At the r²SCAN level, rhombohedral Ag2NiCr3Se8 (R-3m) shows an rms vibrational amplitude of selenium in the c direction at 298 K of 0.100 angstrom and an rms vibrational amplitude of selenium in a direction perpendicular to c at 298 K of 0.100 angstrom.
At the r²SCAN level, orthorhombic EuMgH4 (Cmc21) shows a H rms displacement from equilibrium along a, ⟨u_a²⟩^(1/2), at 298 K of 0.161 angstrom, a √⟨u_b²⟩ of H at 298 K of 0.190 angstrom and an rms vibrational amplitude of hydrogen in the c direction at 298 K of 0.168 angstrom.
According to r2SCAN+rVV10, orthorhombic As (Cmce) has an As rms displacement from equilibrium along a, ⟨u_a²⟩^(1/2), at 298 K of 0.099 angstrom, a √⟨u_b²⟩ of As at 298 K of 0.116 angstrom and an rms vibrational amplitude of arsenic in the c direction at 298 K of 0.134 angstrom.
According to r²SCAN, trigonal SrAl2Si2O8 (P-3c1) has an rms vibrational amplitude of strontium in the c direction at 298 K of 0.085 angstrom, an rms vibrational amplitude of strontium in a direction perpendicular to c at 298 K of 0.097 angstrom, an rms vibrational amplitude of aluminum in the c direction at 298 K of 0.074 angstrom, an rms vibrational amplitude of aluminum in a direction perpendicular to c at 298 K of 0.073 angstrom, an rms vibrational amplitude of silicon in the c direction at 298 K of 0.073 angstrom and an rms vibrational amplitude of silicon in a direction perpendicular to c at 298 K of 0.070 angstrom.
At the r²SCAN level, triclinic LiPbP3O9 (P-1) shows a Li rms displacement from equilibrium along a, ⟨u_a²⟩^(1/2), at 298 K of 0.122 angstrom, a √⟨u_b²⟩ of Li at 298 K of 0.137 angstrom, an rms vibrational amplitude of lithium in the c direction at 298 K of 0.148 angstrom, a Pb rms displacement from equilibrium along a, ⟨u_a²⟩^(1/2), at 298 K of 0.102 angstrom, a √⟨u_b²⟩ of Pb at 298 K of 0.100 angstrom and an rms vibrational amplitude of lead in the c direction at 298 K of 0.106 angstrom.
According to r²SCAN, Zr5NiSb3 (P63/mcm) has an rms vibrational amplitude of zirconium in the c direction at 298 K of 0.070 angstrom, an rms vibrational amplitude of zirconium in a direction perpendicular to c at 298 K of 0.071 angstrom, an rms vibrational amplitude of nickel in the c direction at 298 K of 0.099 angstrom, an rms vibrational amplitude of nickel in a direction perpendicular to c at 298 K of 0.084 angstrom, an rms vibrational amplitude of antimony in the c direction at 298 K of 0.075 angstrom and an rms vibrational amplitude of antimony in a direction perpendicular to c at 298 K of 0.068 angstrom.
According to r2SCAN+rVV10, Tl3AsS4 (Pnma) has a Tl rms displacement from equilibrium along a, ⟨u_a²⟩^(1/2), at 298 K of 0.168 angstrom, a √⟨u_b²⟩ of Tl at 298 K of 0.201 angstrom, an rms vibrational amplitude of thallium in the c direction at 298 K of 0.175 angstrom, an As rms displacement from equilibrium along a, ⟨u_a²⟩^(1/2), at 298 K of 0.119 angstrom, a √⟨u_b²⟩ of As at 298 K of 0.146 angstrom and an rms vibrational amplitude of arsenic in the c direction at 298 K of 0.126 angstrom.
According to r²SCAN, tetragonal TaMoN (P4/nmm) has an rms vibrational amplitude of tantalum in the c direction at 298 K of 0.050 angstrom, an rms vibrational amplitude of tantalum in a direction perpendicular to c at 298 K of 0.048 angstrom, an rms vibrational amplitude of molybdenum in the c direction at 298 K of 0.046 angstrom, an rms vibrational amplitude of molybdenum in a direction perpendicular to c at 298 K of 0.045 angstrom, an rms vibrational amplitude of nitrogen in the c direction at 298 K of 0.058 angstrom and an rms vibrational amplitude of nitrogen in a direction perpendicular to c at 298 K of 0.058 angstrom.
According to r²SCAN, orthorhombic GaRhS3 (Pnma) has a S rms displacement from equilibrium along a, ⟨u_a²⟩^(1/2), at 298 K of 0.091 angstrom, a √⟨u_b²⟩ of S at 298 K of 0.081 angstrom and an rms vibrational amplitude of sulfur in the c direction at 298 K of 0.092 angstrom.
According to r2SCAN+rVV10, trigonal EuMg2Bi2 (P-3m1) has an rms vibrational amplitude of europium in the c direction at 298 K of 0.109 angstrom, an rms vibrational amplitude of europium in a direction perpendicular to c at 298 K of 0.113 angstrom, an rms vibrational amplitude of magnesium in the c direction at 298 K of 0.118 angstrom, an rms vibrational amplitude of magnesium in a direction perpendicular to c at 298 K of 0.117 angstrom, an rms vibrational amplitude of bismuth in the c direction at 298 K of 0.104 angstrom and an rms vibrational amplitude of bismuth in a direction perpendicular to c at 298 K of 0.103 angstrom.
According to r²SCAN, tetragonal CuMg2GaSe4 (I-42m) has an rms vibrational amplitude of copper in the c direction at 298 K of 0.149 angstrom, an rms vibrational amplitude of copper in a direction perpendicular to c at 298 K of 0.138 angstrom, an rms vibrational amplitude of magnesium in the c direction at 298 K of 0.117 angstrom, an rms vibrational amplitude of magnesium in a direction perpendicular to c at 298 K of 0.119 angstrom, an rms vibrational amplitude of gallium in the c direction at 298 K of 0.103 angstrom and an rms vibrational amplitude of gallium in a direction perpendicular to c at 298 K of 0.105 angstrom.
At the r²SCAN level, YNiSi (Pnma) shows a Si rms displacement from equilibrium along a, ⟨u_a²⟩^(1/2), at 298 K of 0.083 angstrom, a √⟨u_b²⟩ of Si at 298 K of 0.070 angstrom and an rms vibrational amplitude of silicon in the c direction at 298 K of 0.077 angstrom.
At the r²SCAN level, orthorhombic InAsO4 (Pnma) shows an In rms displacement from equilibrium along a, ⟨u_a²⟩^(1/2), at 298 K of 0.084 angstrom, a √⟨u_b²⟩ of In at 298 K of 0.068 angstrom, an rms vibrational amplitude of indium in the c direction at 298 K of 0.091 angstrom, an As rms displacement from equilibrium along a, ⟨u_a²⟩^(1/2), at 298 K of 0.066 angstrom, a √⟨u_b²⟩ of As at 298 K of 0.074 angstrom and an rms vibrational amplitude of arsenic in the c direction at 298 K of 0.072 angstrom.
According to r²SCAN, orthorhombic IrPdB (Fdd2) has an Ir rms displacement from equilibrium along a, ⟨u_a²⟩^(1/2), at 298 K of 0.064 angstrom, a √⟨u_b²⟩ of Ir at 298 K of 0.058 angstrom, an rms vibrational amplitude of iridium in the c direction at 298 K of 0.060 angstrom, a Pd rms displacement from equilibrium along a, ⟨u_a²⟩^(1/2), at 298 K of 0.085 angstrom, a √⟨u_b²⟩ of Pd at 298 K of 0.078 angstrom and an rms vibrational amplitude of palladium in the c direction at 298 K of 0.081 angstrom.
At the r²SCAN level, hexagonal BaAg2 (P6/mmm) shows an rms vibrational amplitude of barium in the c direction at 298 K of 0.116 angstrom, an rms vibrational amplitude of barium in a direction perpendicular to c at 298 K of 0.128 angstrom, an rms vibrational amplitude of silver in the c direction at 298 K of 0.166 angstrom and an rms vibrational amplitude of silver in a direction perpendicular to c at 298 K of 0.121 angstrom.
At the r2SCAN+rVV10 level, monoclinic Rb2Hg2PdBr8 (C2/m) shows a Rb rms displacement from equilibrium along a, ⟨u_a²⟩^(1/2), at 298 K of 0.154 angstrom, a √⟨u_b²⟩ of Rb at 298 K of 0.191 angstrom, an rms vibrational amplitude of rubidium in the c direction at 298 K of 0.173 angstrom, a Hg rms displacement from equilibrium along a, ⟨u_a²⟩^(1/2), at 298 K of 0.143 angstrom, a √⟨u_b²⟩ of Hg at 298 K of 0.254 angstrom and an rms vibrational amplitude of mercury in the c direction at 298 K of 0.192 angstrom.
According to r²SCAN, LaRh2P2 (P4/nmm) has an rms vibrational amplitude of lanthanum in the c direction at 298 K of 0.066 angstrom, an rms vibrational amplitude of lanthanum in a direction perpendicular to c at 298 K of 0.068 angstrom, an rms vibrational amplitude of rhodium in the c direction at 298 K of 0.068 angstrom, an rms vibrational amplitude of rhodium in a direction perpendicular to c at 298 K of 0.072 angstrom, an rms vibrational amplitude of phosphorus in the c direction at 298 K of 0.071 angstrom and an rms vibrational amplitude of phosphorus in a direction perpendicular to c at 298 K of 0.072 angstrom.
At the r²SCAN level, orthorhombic Zn7P10 (Fdd2) shows a Zn rms displacement from equilibrium along a, ⟨u_a²⟩^(1/2), at 298 K of 0.108 angstrom, a √⟨u_b²⟩ of Zn at 298 K of 0.115 angstrom, an rms vibrational amplitude of zinc in the c direction at 298 K of 0.119 angstrom, a P rms displacement from equilibrium along a, ⟨u_a²⟩^(1/2), at 298 K of 0.084 angstrom, a √⟨u_b²⟩ of P at 298 K of 0.081 angstrom and an rms vibrational amplitude of phosphorus in the c direction at 298 K of 0.086 angstrom.
According to r²SCAN, orthorhombic BaTi4O9 (Pmmn) has a Ba rms displacement from equilibrium along a, ⟨u_a²⟩^(1/2), at 298 K of 0.098 angstrom, a √⟨u_b²⟩ of Ba at 298 K of 0.125 angstrom, an rms vibrational amplitude of barium in the c direction at 298 K of 0.143 angstrom, a Ti rms displacement from equilibrium along a, ⟨u_a²⟩^(1/2), at 298 K of 0.066 angstrom, a √⟨u_b²⟩ of Ti at 298 K of 0.067 angstrom and an rms vibrational amplitude of titanium in the c direction at 298 K of 0.067 angstrom.
At the r²SCAN level, Li2O2 (C2/m) shows a Li rms displacement from equilibrium along a, ⟨u_a²⟩^(1/2), at 298 K of 0.107 angstrom, a √⟨u_b²⟩ of Li at 298 K of 0.113 angstrom, an rms vibrational amplitude of lithium in the c direction at 298 K of 0.103 angstrom, an O rms displacement from equilibrium along a, ⟨u_a²⟩^(1/2), at 298 K of 0.092 angstrom, a √⟨u_b²⟩ of O at 298 K of 0.108 angstrom and an rms vibrational amplitude of oxygen in the c direction at 298 K of 0.083 angstrom.
At the r2SCAN+rVV10 level, trigonal W3MoSe6S2 (P3m1) shows an rms vibrational amplitude of tungsten in the c direction at 298 K of 0.064 angstrom, an rms vibrational amplitude of tungsten in a direction perpendicular to c at 298 K of 0.064 angstrom, an rms vibrational amplitude of molybdenum in the c direction at 298 K of 0.065 angstrom, an rms vibrational amplitude of molybdenum in a direction perpendicular to c at 298 K of 0.065 angstrom, an rms vibrational amplitude of selenium in the c direction at 298 K of 0.069 angstrom and an rms vibrational amplitude of selenium in a direction perpendicular to c at 298 K of 0.073 angstrom.
At the r2SCAN+U level, orthorhombic NiTi2O5 (Cmcm) shows a Ni rms displacement from equilibrium along a, ⟨u_a²⟩^(1/2), at 298 K of 0.072 angstrom, a √⟨u_b²⟩ of Ni at 298 K of 0.068 angstrom, an rms vibrational amplitude of nickel in the c direction at 298 K of 0.069 angstrom, a Ti rms displacement from equilibrium along a, ⟨u_a²⟩^(1/2), at 298 K of 0.062 angstrom, a √⟨u_b²⟩ of Ti at 298 K of 0.064 angstrom and an rms vibrational amplitude of titanium in the c direction at 298 K of 0.067 angstrom.
At the r²SCAN level, hexagonal Ga2S3 shows an rms vibrational amplitude of gallium in the c direction at 298 K of 0.099 angstrom, an rms vibrational amplitude of gallium in a direction perpendicular to c at 298 K of 0.102 angstrom, an rms vibrational amplitude of sulfur in the c direction at 298 K of 0.106 angstrom and an rms vibrational amplitude of sulfur in a direction perpendicular to c at 298 K of 0.107 angstrom.
At the r²SCAN level, In(SeO3)F (P-1) shows an In rms displacement from equilibrium along a, ⟨u_a²⟩^(1/2), at 298 K of 0.078 angstrom, a √⟨u_b²⟩ of In at 298 K of 0.087 angstrom, an rms vibrational amplitude of indium in the c direction at 298 K of 0.087 angstrom, a Se rms displacement from equilibrium along a, ⟨u_a²⟩^(1/2), at 298 K of 0.101 angstrom, a √⟨u_b²⟩ of Se at 298 K of 0.089 angstrom and an rms vibrational amplitude of selenium in the c direction at 298 K of 0.086 angstrom.
According to r²SCAN, Ti2Se (Pnma) has a Ti rms displacement from equilibrium along a, ⟨u_a²⟩^(1/2), at 298 K of 0.070 angstrom, a √⟨u_b²⟩ of Ti at 298 K of 0.071 angstrom, an rms vibrational amplitude of titanium in the c direction at 298 K of 0.068 angstrom, a Se rms displacement from equilibrium along a, ⟨u_a²⟩^(1/2), at 298 K of 0.066 angstrom, a √⟨u_b²⟩ of Se at 298 K of 0.063 angstrom and an rms vibrational amplitude of selenium in the c direction at 298 K of 0.067 angstrom.
At the r²SCAN level, orthorhombic YMgInS4 (Imma) shows an Y rms displacement from equilibrium along a, ⟨u_a²⟩^(1/2), at 298 K of 0.105 angstrom, a √⟨u_b²⟩ of Y at 298 K of 0.094 angstrom, an rms vibrational amplitude of yttrium in the c direction at 298 K of 0.104 angstrom, a Mg rms displacement from equilibrium along a, ⟨u_a²⟩^(1/2), at 298 K of 0.111 angstrom, a √⟨u_b²⟩ of Mg at 298 K of 0.123 angstrom and an rms vibrational amplitude of magnesium in the c direction at 298 K of 0.116 angstrom.
At the r2SCAN+U level, monoclinic MgFeF5 (P21/c) shows a F rms displacement from equilibrium along a, ⟨u_a²⟩^(1/2), at 298 K of 0.111 angstrom, a √⟨u_b²⟩ of F at 298 K of 0.108 angstrom and an rms vibrational amplitude of fluorine in the c direction at 298 K of 0.127 angstrom.
At the r2SCAN+rVV10 level, CsRbVS3 (C2/m) shows a V rms displacement from equilibrium along a, ⟨u_a²⟩^(1/2), at 298 K of 0.122 angstrom, a √⟨u_b²⟩ of V at 298 K of 0.120 angstrom, an rms vibrational amplitude of vanadium in the c direction at 298 K of 0.119 angstrom, a S rms displacement from equilibrium along a, ⟨u_a²⟩^(1/2), at 298 K of 0.150 angstrom, a √⟨u_b²⟩ of S at 298 K of 0.160 angstrom and an rms vibrational amplitude of sulfur in the c direction at 298 K of 0.147 angstrom.
At the r2SCAN+rVV10 level, monoclinic PdSe2O5 (C2/c) shows an O rms displacement from equilibrium along a, ⟨u_a²⟩^(1/2), at 298 K of 0.111 angstrom, a √⟨u_b²⟩ of O at 298 K of 0.116 angstrom and an rms vibrational amplitude of oxygen in the c direction at 298 K of 0.136 angstrom.
According to r²SCAN, monoclinic Sr2PdScO6 (P21/c) has a Sc rms displacement from equilibrium along a, ⟨u_a²⟩^(1/2), at 298 K of 0.065 angstrom, a √⟨u_b²⟩ of Sc at 298 K of 0.065 angstrom, an rms vibrational amplitude of scandium in the c direction at 298 K of 0.065 angstrom, an O rms displacement from equilibrium along a, ⟨u_a²⟩^(1/2), at 298 K of 0.090 angstrom, a √⟨u_b²⟩ of O at 298 K of 0.095 angstrom and an rms vibrational amplitude of oxygen in the c direction at 298 K of 0.091 angstrom.
According to r²SCAN, MgMnIn4S8 (R3m) has an rms vibrational amplitude of sulfur in the c direction at 298 K of 0.099 angstrom and an rms vibrational amplitude of sulfur in a direction perpendicular to c at 298 K of 0.102 angstrom.
According to r²SCAN, orthorhombic Zn3V2O8 (Cmce) has a Zn rms displacement from equilibrium along a, ⟨u_a²⟩^(1/2), at 298 K of 0.080 angstrom, a √⟨u_b²⟩ of Zn at 298 K of 0.093 angstrom, an rms vibrational amplitude of zinc in the c direction at 298 K of 0.081 angstrom, a V rms displacement from equilibrium along a, ⟨u_a²⟩^(1/2), at 298 K of 0.071 angstrom, a √⟨u_b²⟩ of V at 298 K of 0.063 angstrom and an rms vibrational amplitude of vanadium in the c direction at 298 K of 0.065 angstrom.